formula, symmetry, theory, result
Co₄AgNi, #187, MACE-MPA-0 (machine-learned potential), enthalpy of formation 0.18 eV per atom
TlRhMo₂O₈, #164, r2SCAN, density-of-states mass of conduction electrons 14 mₑ; Nc at 300 K 1.3e+21 per cm³; energy distance from the lowest conduction band to the next 0.06 eV; effective mass of holes 2.7 mₑ; hole DOS effective mass 9.0 mₑ; valence band effective density of states Nv at 300 K 6.8e+20 per cm³